DFT results

Ba2HgO2Br2 [C2/m] was studied in r2SCAN+rVV10 shifted to the HSE06 gap, where its refractive index at 589 nm (along b) equals 1.93, its refractive index at 589 nm (nearly perpendicular to the ab plane) equals 1.94 and its refractive index at 589 nm (at 3° from a) equals 2.00.
Within hybrid DFT (HSE06), cubic Cu3MoTe4 [#215] is found to have a sizes of the largest moments within atomic spheres (Mo) of 0.89 μB.
N-type conduction in monoclinic RDP [#11] was studied in HSE06 + SOC, where its Seebeck coefficient at 300 K (doping 1e+18 per cm³) equals -402 μV/K, its Seebeck coefficient at 300 K (doping 1e+19 per cm³) equals -212 μV/K and its Seebeck coefficient at 300 K (doping 1e+20 per cm³) equals -67 μV/K.
La5YCo3 [C2/m] was studied in DFT (r2SCAN), where its energy of formation equals 0.03 eV/atom.
Within r2SCAN + SOC, MgHgCd2Se4 [I-42m] (remark: The undoped crystal's own electrons and holes change the coefficient by 10 μV/K or more up to 10¹⁸ per cm³ at 900 K, and the second set's often at heavier doping and lower temperature too. Those values hang on the gap, and on giving electrons and holes the same relaxation time. r2SCAN usually makes a gap too narrow. HSE06 gives these bands a gap of 1.50 eV) is found to have a undoped conductivity over relaxation time (a, 600 K) of 0.00015 ×10¹⁸ per Ω m s, a undoped conductivity over relaxation time (a, 900 K) of 0.0088 ×10¹⁸ per Ω m s, a undoped conductivity over relaxation time (c, 600 K) of 0.00015 ×10¹⁸ per Ω m s and a undoped conductivity over relaxation time (c, 900 K) of 0.0086 ×10¹⁸ per Ω m s.
Within DFT (r2SCAN), a (1 0 0) slab of tetragonal Mg3RhPd2 [#123] (top layer RhPd2, then 3 Mg) is found to have a work function of 4.36 eV.
CaBe2Ge2-type YIr2Si2 was studied in DFT (r2SCAN), where its bulk modulus equals 194 GPa.
tetragonal MnCrAsO6 [#102] was studied in r2SCAN+U, where its mean Bader charge (Mn) equals 2.06 e, its mean Bader charge (Cr) equals 1.94 e, its mean Bader charge (As) equals 2.91 e and its mean Bader charge (O) equals -1.15 e.
Within DFT (r2SCAN), tetragonal Sc5Pd2Bi [#140] is found to have a field gradient Vzz (Pd) of 7.73 ×10²¹ V/m², a field gradient's asymmetry (Pd) of 0.32, a quadrupole coupling size (Pd) of 123 MHz, a highest NQR line (Pd) of 36.3 MHz, a field gradient Vzz (Bi) of 4.51 ×10²¹ V/m² and a field gradient's asymmetry (Bi) of 0.00.
Within r2SCAN+U, rhombohedral Ba4NiRe2O12 [#166] is found to have a mean Bader basin volume (Ba) of 21.3 Å³, a mean Bader basin volume (Ni) of 8.9 Å³, a mean Bader basin volume (Re) of 8.5 Å³ and a mean Bader basin volume (O) of 12.4 Å³.
Mn substituting for Sc (site 1 of 3) in Sc5IrZn4 [P4/mmm] (1 in 20) was studied in DFT (r2SCAN), where its substitution energy equals 0.62 eV.
Within r2SCAN+U, K2PuHfO6 [Fm-3m] is found to have a field gradient Vzz (K) of 0.156 ×10²¹ V/m², a field gradient's asymmetry (K) of 0.00, a quadrupole coupling size (K) of 0.227 MHz, a highest NQR line (K) of 0.114 MHz, a field gradient Vzz (Hf) of 0.50 ×10²¹ V/m² and a field gradient's asymmetry (Hf) of 0.00.
tetragonal ScNpZrO6 [#102] was studied in hybrid DFT (HSE06), where its calculated least direct gap equals 3.23 eV.
tetragonal Mg2ScZrAu2In2 [#115] was studied in DFT (PBEsol), where its elastic constant C33 equals 119.8 GPa, its elastic constant C44 equals 49.95 GPa, its Poisson's ratio (Hill average) equals 0.349, its longitudinal speed of sound in a polycrystal equals 3.938 km/s, its transverse speed of sound in a polycrystal equals 1.896 km/s and its elastic Debye temperature equals 235.3 K.
monoclinic IrBi2 [#14] was studied in r2SCAN + SOC (remark: The undoped crystal's own electrons and holes change the coefficient by 10 μV/K or more up to 10²⁰ per cm³ at 300 K, up to 10²⁰ at 600 K and up to 10²¹ at 900 K, and the second set's often at heavier doping and lower temperature too. Those values, of which some even have their sign reversed, hang on the overlap, and on giving electrons and holes the same relaxation time. HSE06 gives these bands a gap of 0.07 eV), where its undoped conductivity over relaxation time (third, 300 K) equals 1.6 ×10¹⁸ per Ω m s, its undoped conductivity over relaxation time (third, 600 K) equals 3.3 ×10¹⁸ per Ω m s and its undoped conductivity over relaxation time (third, 900 K) equals 6.7 ×10¹⁸ per Ω m s.
Within r2SCAN+rVV10, rhombohedral K3Au3Bi2 [#166] is found to have a gap slope with pressure of -176 meV/GPa, a calculated gap slope with log volume of 4.27 eV, a calculated least direct gap slope with log volume of 4.27 eV and a hydrostatic bulk modulus of 24.3 GPa.
tetragonal Gd9Bi5O5 [#85] was studied in DFT (r2SCAN), where its net moment equals 0.00 μB/atom.
orthorhombic PdCoNi6 [#25] was studied in MACE-MPA-0 (machine-learned potential) (remark: without LO-TO splitting), where its top optical phonon equals 270 cm-1.
Within DFT (r2SCAN), tetragonal DyPS4 [#142] is found to have an electrons per atom (filled shells, Dy 5d) of 1.7, an electrons per atom (filled shells, P 3p) of 2.8, an electrons per atom (filled shells, S 3p) of 4.6 and a band centre from the valence band top (filled shells, S 3p) of -2.31 eV.
Within DFT (r2SCAN), Ti3NbSb [P-1] is found to have an elastic constant (C24) of -4.8 GPa, an elastic constant (C25) of 6.8 GPa, an elastic constant (C26) of 19.5 GPa, an elastic constant (C34) of 4.3 GPa, an elastic constant (C35) of -4.3 GPa and an elastic constant (C36) of -3.6 GPa.
trigonal Si5C [#156] (pressure: 2 GPa) was studied in DFT (PBEsol), where its volume equals 16.2 Å³/atom.
Within r2SCAN+rVV10, P63/mmc Cd(0001) on P3121 GeO2(10-11) is found to have a shortest distance across of 2.20 Å.
orthorhombic WAl2 [#63] was studied in MN12-L, where its density of states within about 0.2 eV of the Fermi level equals 0.240 states/eV per atom.
orthorhombic Rb3NbSe2Te2 [#42] was studied in HISS, where its volume equals 40.6 Å³/atom.